Compound & Space group & System & Method & Result \\
\hline
nickel digermanide & C2/m, no. 12 & under uniaxial strain of +3% in the [100] direction & r2SCAN+rVV10 & DOS near E$_{F}$ (about ±0.2 eV) 0.329 states/eV per atom \\
fluorite-type PtSn2 & Fm-3m & - & DFT-PBEsol & DOS near E$_{F}$ (about ±0.2 eV) 0.347 states/eV per atom; Fermi-surface average of v$_{F}$ 8.782 10⁵ m/s; Voigt–Reuss–Hill shear modulus 27.22 GPa; VRH Young's modulus 75.28 GPa; elastic modulus C$_{11}$ 151.5 GPa; elastic modulus C$_{12}$ 85.18 GPa \\
SnRh$_{6}$Cr & P4/mmm, no. 123 & - & DFT-PBEsol & DOS near E$_{F}$ (about ±0.2 eV) 0.767 states/eV per atom; degree of spin polarisation around E$_{F}$ 14.88 %; maximum site-projected spin moment 1.042 μB \\
ZnCo & Pmmn, no. 59 & keeping the PdZn lattice & DFT-PBEsol & DOS near E$_{F}$ (about ±0.2 eV) 0.919 states/eV per atom; Fermi-surface average of v$_{F}$ 2.767 10⁵ m/s; degree of spin polarisation around E$_{F}$ -59.73 %; maximum site-projected spin moment 1.596 μB \\
Pt$_{2}$TiS$_{2}$Se$_{4}$ & P3m1, no. 156 & under 0.5 GPa pressure & r2SCAN+D3(BJ) & DOS near E$_{F}$ (about ±0.2 eV) 0.223 states/eV per atom \\
zinc telluride & P6$_{3}$/mmc, no. 194 & - & r2SCAN+SOC & DOS near E$_{F}$ (about ±0.2 eV) 0.248 states/eV per atom \\
VCu7 & Fm-3m & - & DFT-PBEsol & DOS near E$_{F}$ (about ±0.2 eV) 0.645 states/eV per atom; degree of spin polarisation around E$_{F}$ 25.84 %; Voigt–Reuss–Hill shear modulus 52.30 GPa; VRH Young's modulus 141.4 GPa; elastic modulus C$_{11}$ 192.1 GPa; elastic modulus C$_{12}$ 143.2 GPa \\
Hf2TaNbN4 & P3m1 & - & r2SCAN+rVV10 & DOS near E$_{F}$ (about ±0.2 eV) 0.222 states/eV per atom \\
CuRhLaCa & Amm2, no. 38 & - & DFT-PBEsol & DOS near E$_{F}$ (about ±0.2 eV) 0.628 states/eV per atom; Fermi-surface average of v$_{F}$ 3.914 10⁵ m/s \\
MgPtNiIn & F-43m & at 4 GPa & DFT-HSE06 & DOS near E$_{F}$ (about ±0.2 eV) 0.356 states/eV per atom; Fermi-surface average of v$_{F}$ 9.599 10⁵ m/s \\
Pd$_{2}$La$_{2}$PSbO$_{2}$ & P4mm, no. 99 & - & DFT-PBEsol & DOS near E$_{F}$ (about ±0.2 eV) 0.432 states/eV per atom; Voigt–Reuss–Hill shear modulus 37.12 GPa; VRH Young's modulus 97.56 GPa; elastic modulus C$_{11}$ 162.6 GPa; elastic modulus C$_{12}$ 60.51 GPa; elastic modulus C$_{13}$ 70.64 GPa \\
Ni$_{2}$Au$_{7}$ & P$\bar{3}$1m, no. 162 & under uniaxial strain of -0.5% in the [1$\bar{1}$00] direction & HSEsol+SOC & DOS near E$_{F}$ (about ±0.2 eV) 0.386 states/eV per atom \\